formula	symmetry	case	functional	E_surf of the most favourable (001) termination at the Si-rich extreme [J m-2]
Er3Si5	P-62m	face: (0 0 1), rich: Si	DFT-r2SCAN	1.49